Simulation summary

r²SCAN gives Ca$_4$Rh$_9$Ga$_5$ (R-3m, No. 166) a unscreened plasma energy of free electrons of 3.37 eV, a least unscreened plasma energy over polarisations of 2.87 eV, a lowest plasmon of 11.69 eV, a plasmonic quality −ε1/ε2 at 633 nm of 0.45, a sunlight absorbed by an opaque piece of 35 % and a daylight through a 10 nm film of 26 %.
r²SCAN predicts that Pd$_8$PtSb$_2$ (C2/m, No. 12) has a unscreened plasma energy of free electrons of 3.87 eV, a least unscreened plasma energy over polarisations of 3.40 eV, a plasmonic quality −ε1/ε2 at 633 nm of 0.38, a sunlight absorbed by an opaque piece of 35 %, a daylight through a 10 nm film of 25 % and a width of hyperbolic range of 0.00 eV.
r²SCAN predicts that ScZr2Ru4Ga (R-3m) has a unscreened plasma energy of free electrons of 4.07 eV, a least unscreened plasma energy over polarisations of 3.99 eV, a lowest plasmon of 13.55 eV, a sunlight absorbed by an opaque piece of 46 %, a daylight through a 10 nm film of 23 % and a width of hyperbolic range of 0.00 eV.
r²SCAN+rVV10 predicts that Sn5SbTe4 (I4/mmm) has a unscreened plasma energy of free electrons of 3.09 eV, a least unscreened plasma energy over polarisations of 2.49 eV, a lowest plasmon of 14.85 eV, a plasmonic quality −ε1/ε2 at 633 nm of 0.80, a sunlight absorbed by an opaque piece of 29 % and a daylight through a 10 nm film of 13 %.
r²SCAN gives NbIr5 (Cmmm) a unscreened plasma energy of free electrons of 5.66 eV, a least unscreened plasma energy over polarisations of 4.40 eV, a lowest plasmon of 13.78 eV, a plasmonic quality −ε1/ε2 at 633 nm of 0.10, a sunlight absorbed by an opaque piece of 31 % and a daylight through a 10 nm film of 10 %.
r²SCAN predicts that Ba$_2$AgZn$_4$Al$_3$ (P-4m2, No. 115) has a unscreened plasma energy of free electrons of 4.22 eV, a least unscreened plasma energy over polarisations of 3.42 eV, a lowest plasmon of 10.84 eV, a plasmonic quality −ε1/ε2 at 633 nm of 0.27, a sunlight absorbed by an opaque piece of 37 % and a daylight through a 10 nm film of 27 %.
r²SCAN predicts that La6IrAg5 (Cmmm) has a unscreened plasma energy of free electrons of 3.51 eV, a least unscreened plasma energy over polarisations of 3.04 eV, a lowest plasmon of 10.84 eV, a sunlight absorbed by an opaque piece of 42 %, a daylight through a 10 nm film of 28 % and a width of hyperbolic range of 0.00 eV.
r²SCAN+rVV10 gives LaAuBi (C2/m, No. 12) a unscreened plasma energy of free electrons of 1.99 eV, a least unscreened plasma energy over polarisations of 1.55 eV, a lowest plasmon of 11.33 eV, a sunlight absorbed by an opaque piece of 48 %, a daylight through a 10 nm film of 21 % and a width of hyperbolic range of 0.00 eV.
r²SCAN gives Y$_2$PtSe (Cmcm, No. 63) a unscreened plasma energy of free electrons of 3.15 eV, a least unscreened plasma energy over polarisations of 1.77 eV, a lowest plasmon of 15.29 eV, a sunlight absorbed by an opaque piece of 54 %, a daylight through a 10 nm film of 46 % and a width of hyperbolic range of 0.00 eV.
r²SCAN predicts that Hf$_8$Rh$_2$O (C2/m, No. 12) has a unscreened plasma energy of free electrons of 2.79 eV, a least unscreened plasma energy over polarisations of 1.79 eV, a lowest plasmon of 15.95 eV, a sunlight absorbed by an opaque piece of 42 %, a daylight through a 10 nm film of 22 % and a width of hyperbolic range of 0.00 eV.
r²SCAN predicts that Au6Zn12Sn (R-3m) has a unscreened plasma energy of free electrons of 5.37 eV, a least unscreened plasma energy over polarisations of 5.09 eV, a lowest plasmon of 10.57 eV, a plasmonic quality −ε1/ε2 at 633 nm of 1.0, a sunlight absorbed by an opaque piece of 20 % and a daylight through a 10 nm film of 16 %.
r²SCAN predicts that SrSc$_2$Pd$_3$ (P4/mmm, No. 123) has a unscreened plasma energy of free electrons of 5.19 eV, a least unscreened plasma energy over polarisations of 4.50 eV, a lowest plasmon of 10.49 eV, a plasmonic quality −ε1/ε2 at 633 nm of 0.66, a sunlight absorbed by an opaque piece of 39 % and a daylight through a 10 nm film of 47 %.
r²SCAN predicts that Au$_2$InBi (Pmmn, No. 59) has a unscreened plasma energy of free electrons of 5.79 eV, a least unscreened plasma energy over polarisations of 5.48 eV, a lowest plasmon of 10.47 eV, a plasmonic quality −ε1/ε2 at 633 nm of 1.1, a sunlight absorbed by an opaque piece of 24 % and a daylight through a 10 nm film of 22 %.
r²SCAN predicts that Ni2PtCu2Zn2 (C2/m) has a unscreened plasma energy of free electrons of 5.25 eV, a least unscreened plasma energy over polarisations of 5.17 eV, a plasmonic quality −ε1/ε2 at 633 nm of 0.41, a sunlight absorbed by an opaque piece of 33 %, a daylight through a 10 nm film of 23 % and a width of hyperbolic range of 0.00 eV.
r²SCAN gives CoNiZn$_2$ (P4/mmm, No. 123) a unscreened plasma energy of free electrons of 3.76 eV, a lowest plasmon of 14.09 eV, a plasmonic quality −ε1/ε2 at 633 nm of 0.54, a sunlight absorbed by an opaque piece of 36 %, a daylight through a 10 nm film of 29 % and a mean interband ε2 from 800 to 2500 nm of 50.
r²SCAN predicts that ScHf2NbN4 (P2/m) has a unscreened plasma energy of free electrons of 6.23 eV, a least unscreened plasma energy over polarisations of 4.96 eV, a lowest plasmon of 15.07 eV, a plasmonic quality −ε1/ε2 at 633 nm of 2.0, a sunlight absorbed by an opaque piece of 25 % and a daylight through a 10 nm film of 49 %.
r²SCAN gives ThRhSiH (P4/nmm) a unscreened plasma energy of free electrons of 3.24 eV, a least unscreened plasma energy over polarisations of 3.15 eV, a lowest plasmon of 16.30 eV, a sunlight absorbed by an opaque piece of 50 %, a daylight through a 10 nm film of 25 % and a width of hyperbolic range of 0.00 eV.
r²SCAN predicts that ScMgZrAg (P4mm) has a unscreened plasma energy of free electrons of 3.77 eV, a least unscreened plasma energy over polarisations of 2.96 eV, a lowest plasmon of 12.17 eV, a plasmonic quality −ε1/ε2 at 633 nm of 0.49, a sunlight absorbed by an opaque piece of 36 % and a daylight through a 10 nm film of 23 %.
r²SCAN gives Mg$_3$Ir$_2$In$_3$ (P-62m, No. 189) a unscreened plasma energy of free electrons of 5.60 eV, a least unscreened plasma energy over polarisations of 4.48 eV, a lowest plasmon of 13.18 eV, a plasmonic quality −ε1/ε2 at 633 nm of 1.0, a sunlight absorbed by an opaque piece of 30 % and a daylight through a 10 nm film of 29 %.
r²SCAN predicts that Mg2Ni6C (Fm-3m) has a unscreened plasma energy of free electrons of 2.01 eV, a lowest plasmon of 14.56 eV, a plasmonic quality −ε1/ε2 at 633 nm of 0.44, a sunlight absorbed by an opaque piece of 38 %, a daylight through a 10 nm film of 35 % and a mean interband ε2 from 800 to 2500 nm of 62.
r²SCAN predicts that Ta2Ru3Ga (Cmmm) has a unscreened plasma energy of free electrons of 3.65 eV, a least unscreened plasma energy over polarisations of 1.68 eV, a lowest plasmon of 22.62 eV, a sunlight absorbed by an opaque piece of 47 %, a daylight through a 10 nm film of 17 % and a width of hyperbolic range of 0.00 eV.
r²SCAN gives Sc$_2$Ni$_6$Al (P-3m1, No. 164) a unscreened plasma energy of free electrons of 3.70 eV, a least unscreened plasma energy over polarisations of 3.11 eV, a lowest plasmon of 11.76 eV, a plasmonic quality −ε1/ε2 at 633 nm of 0.30, a sunlight absorbed by an opaque piece of 37 % and a daylight through a 10 nm film of 21 %.
r²SCAN gives Y3Ge5 (P-62c) a unscreened plasma energy of free electrons of 3.28 eV, a least unscreened plasma energy over polarisations of 2.72 eV, a lowest plasmon of 15.47 eV, a sunlight absorbed by an opaque piece of 43 %, a daylight through a 10 nm film of 16 % and a width of hyperbolic range of 0.00 eV.
r²SCAN gives ScMgIrZn (F-43m, No. 216) a unscreened plasma energy of free electrons of 5.79 eV, a lowest plasmon of 13.82 eV, a plasmonic quality −ε1/ε2 at 633 nm of 0.35, a sunlight absorbed by an opaque piece of 40 %, a daylight through a 10 nm film of 43 % and a mean interband ε2 from 800 to 2500 nm of 26.